## GeVTe3 (R-3)
hybrid DFT (HSE06) results
calculated band gap: 0.90 eV

## K3MoH8 (I-42m)
hybrid DFT (HSE06) results
calculated band gap: 3.00 eV

## Pt<sub>5</sub>RhTe<sub>12</sub> (#12)
r²SCAN+rVV10 results
calculated band gap: 0.00 eV

## WCo (R-3m), (11-20) surface, 4.0 Å film
DFT-PBEsol results
calculated band gap: 0.00 eV

## SrPO3F (P21/c)
hybrid DFT (HSE06) results
calculated band gap: 7.43 eV

## Li<sub>2</sub>Mg<sub>2</sub>SbAs (#99)
DFT (LDA) results
calculated band gap: 0.73 eV

## Al4S2Te3Se (P1)
DFT (r2SCAN) results
calculated band gap: 2.79 eV

## Au<sub>6</sub>InSb (#139)
hybrid DFT (HSE06) results
calculated band gap: 0.00 eV